La2Al2GeS8 (space group #36); r2SCAN; elastic constant (C11): 115 GPa; elastic constant (C12): 48.4 GPa; elastic constant (C13): 32.3 GPa; elastic constant (C22): 105 GPa; elastic constant (C23): 28.8 GPa; elastic constant (C33): 64.8 GPa
FePt5Ga2 (space group #65); r2SCAN; elastic constant (C11): 294 GPa; elastic constant (C12): 179 GPa; elastic constant (C13): 186 GPa; elastic constant (C22): 306 GPa; elastic constant (C23): 182 GPa; elastic constant (C33): 293 GPa
Nb2OsB2 (space group #128); r2SCAN; elastic constant (C11): 542 GPa; elastic constant (C12): 155 GPa; elastic constant (C13): 221 GPa; elastic constant (C33): 426 GPa; elastic constant (C44): 190 GPa; elastic constant (C66): 177 GPa
ScZr2Ni3Al3 (space group #38); r2SCAN; elastic constant (C44): 73.6 GPa; elastic constant (C55): 95.9 GPa; elastic constant (C66): 98.6 GPa
Y3AuZn2 (space group P4/mmm); r2SCAN; elastic constant (C11): 112 GPa; elastic constant (C12): 56.2 GPa; elastic constant (C13): 53.1 GPa; elastic constant (C33): 107 GPa; elastic constant (C44): 44.7 GPa; elastic constant (C66): 47.8 GPa
La6ScIn5 (space group P2/m); r2SCAN; elastic constant (C46): 7.8 GPa
TaNb8 (space group #139); r2SCAN; elastic constant (C11): 256 GPa; elastic constant (C12): 138 GPa; elastic constant (C13): 138 GPa; elastic constant (C33): 256 GPa; elastic constant (C44): 19.2 GPa; elastic constant (C66): 19.6 GPa
C13H8BrClFNO (space group #2); r2SCAN+rVV10; elastic constant (C11): 17.9 GPa; elastic constant (C12): 5.7 GPa; elastic constant (C13): 13.1 GPa; elastic constant (C22): 26.6 GPa; elastic constant (C23): 6.0 GPa; elastic constant (C33): 17.7 GPa
Ba2Cu3ZnF14 (space group #15); r2SCAN; elastic constant (C11): 95.0 GPa; elastic constant (C12): 60.1 GPa; elastic constant (C13): 39.4 GPa; elastic constant (C22): 127 GPa; elastic constant (C23): 59.3 GPa; elastic constant (C33): 132 GPa
YMn2C2 (space group Fddd); r2SCAN; elastic constant (C11): 238 GPa; elastic constant (C12): 46.1 GPa; elastic constant (C13): 101 GPa; elastic constant (C22): 267 GPa; elastic constant (C23): 76.4 GPa; elastic constant (C33): 266 GPa
NiRuGaAl (space group Pmmm); r2SCAN; elastic constant (C44): 94.8 GPa; elastic constant (C55): 135 GPa; elastic constant (C66): 124 GPa
YInSeS (space group #160); r2SCAN+rVV10; elastic constant (C11): 72.1 GPa; elastic constant (C12): 22.9 GPa; elastic constant (C13): 19.3 GPa; elastic constant (C33): 56.6 GPa; elastic constant (C44): 13.1 GPa; elastic constant (C14): -1.5 GPa
Rh2VSn (space group #139); r2SCAN; elastic constant (C11): 261 GPa; elastic constant (C12): 122 GPa; elastic constant (C13): 177 GPa; elastic constant (C33): 277 GPa; elastic constant (C44): 106 GPa; elastic constant (C66): 137 GPa
RbMnBr3 (space group #185); r2SCAN+U+rVV10 and HSE06; elastic constant (C11): 34.1 GPa; elastic constant (C12): 12.5 GPa; elastic constant (C13): 11.2 GPa; elastic constant (C33): 33.4 GPa; elastic constant (C44): 3.1 GPa
Pd2Cu4Au3 (space group #12); r2SCAN; elastic constant (C11): 216 GPa; elastic constant (C12): 155 GPa; elastic constant (C13): 121 GPa; elastic constant (C22): 209 GPa; elastic constant (C23): 133 GPa; elastic constant (C33): 235 GPa
SnSe5 (space group C2/m); r2SCAN+rVV10; elastic constant (C44): 34.1 GPa; elastic constant (C55): 11.3 GPa; elastic constant (C66): 9.5 GPa; elastic constant (C15): 0.4 GPa; elastic constant (C25): -0.5 GPa; elastic constant (C35): -14.3 GPa
SrSc2O4 (space group #63); r2SCAN; elastic constant (C11): 319 GPa; elastic constant (C12): 75.5 GPa; elastic constant (C13): 73.9 GPa; elastic constant (C22): 259 GPa; elastic constant (C23): 127 GPa; elastic constant (C33): 262 GPa
ZnFeGe2O6 (space group C2/c); r2SCAN+U; elastic constant (C46): 16.3 GPa
RbAu4In6 (space group P-6m2); r2SCAN; elastic constant (C11): 95.0 GPa; elastic constant (C12): 51.2 GPa; elastic constant (C13): 49.0 GPa; elastic constant (C33): 85.1 GPa; elastic constant (C44): 26.8 GPa
KB21H18 (space group C2); r2SCAN; elastic constant (C44): 3.3 GPa; elastic constant (C55): 3.1 GPa; elastic constant (C66): 5.2 GPa; elastic constant (C15): 0.2 GPa; elastic constant (C25): 0.8 GPa; elastic constant (C35): 2.3 GPa
BaPF (space group Cmcm); r2SCAN; elastic constant (C11): 88.0 GPa; elastic constant (C12): 47.2 GPa; elastic constant (C13): 29.2 GPa; elastic constant (C22): 80.4 GPa; elastic constant (C23): 23.0 GPa; elastic constant (C33): 86.3 GPa
Hf2PdPtSn2 (space group #6); r2SCAN; elastic constant (C11): 241 GPa; elastic constant (C12): 98.6 GPa; elastic constant (C13): 91.0 GPa; elastic constant (C22): 241 GPa; elastic constant (C23): 91.0 GPa; elastic constant (C33): 248 GPa
C6H12CaN4O9S2 (space group #2); r2SCAN+rVV10; elastic constant (C11): 39.6 GPa; elastic constant (C12): 26.7 GPa; elastic constant (C13): 17.3 GPa; elastic constant (C22): 82.5 GPa; elastic constant (C23): 25.3 GPa; elastic constant (C33): 48.4 GPa
Sc2RhCuGa4 (space group #38); r2SCAN; elastic constant (C11): 166 GPa; elastic constant (C12): 108 GPa; elastic constant (C13): 71.4 GPa; elastic constant (C22): 198 GPa; elastic constant (C23): 70.1 GPa; elastic constant (C33): 201 GPa